According to r2SCAN+rVV10, AgLaSrS₃ in Pnma, No. 62 has a cell volume V (24 atoms) of 589.7 Å³.
At the PET-OMat-S+D3(BJ) (machine-learned potential) level, Ba₂GeBi₂ in C2/m, No. 12 shows a cell volume V of 729.1 Å³ and a number of atoms in the cell of 20.
At the r2SCAN+rVV10 level, LuLi₃I₆ in C2, No. 5 shows a cell volume V (20 atoms) of 646.2 Å³.
According to r2SCAN+rVV10, BaSrTi₂O₆ (BST50) in P4mm, No. 99 has a cell volume V (10 atoms) of 122.9 Å³.
At the r2SCAN meta-GGA level, LuY₃O₆ in P3m1, No. 156 shows a cell volume V of 133.2 Å³ and a number of atoms in the cell of 10.
At the r2SCAN meta-GGA level, Lu₂O₃ (lutetium oxide) in R3̄c, No. 167 shows a cell volume V (hexagonal axes, Z = 6) of 411.8 Å³.
According to WC, BiYNa₂O₄ in P2/m, No. 10 has a cell volume V (8 atoms) of 115.9 Å³.
According to r2SCAN+rVV10, Zr2Te5 in Pmma has a cell volume V (Z = 2) of 465.5 Å³.
At the r2SCAN+D3(BJ)-ATM level, Ga₂InPd₄Sc in P4/mmm, No. 123 shows a cell volume V (Z = 1) of 126.7 Å³.
At the r2SCAN meta-GGA level, Au₇Ag₂Pd₂ in Immm, No. 71 shows a cell volume V of 392.9 Å³ and a number of atoms in the cell of 22.
According to r2SCAN meta-GGA, TaVC₂ in P4/mmm, No. 123 has a cell volume V of 40.86 Å³ and a number of formula units Z of 1.
At the r2SCAN+U level, Mn2FeO2(AsO4) in P-1 shows a cell volume V (Z = 2) of 239.6 Å³.
According to r2SCAN meta-GGA, Re₃BaN₆ in P6̄2m, No. 189 has a cell volume V of 141.3 Å³ and a number of atoms in the cell of 10.
According to DFT (PBE), Ni₈La₃Si₆ in Fmmm, No. 69 has a cell volume V (Z = 4) of 1044 Å³ and a volume per atom of 15.36 Å³.
According to DFT (PBEsol), HgCdSe₂ in P3m1, No. 156 has a cell volume V of 114.6 Å³ and a number of atoms in the cell of 4.
According to DFT (PBEsol), SnGe3Se4 in C2/m has a cell volume V (16 atoms) of 361.9 Å³.